First-principles data

[r2SCAN meta-GGA] Na₂ZnGe₂S₆ (space group Cc, monoclinic): elastic constant C44 = 19.1 GPa, elastic constant C55 = 9.3 GPa, elastic constant C66 = 17.5 GPa, elastic constant C15 = 4.8 GPa, elastic constant C25 = 6.7 GPa, elastic constant C35 = 4.0 GPa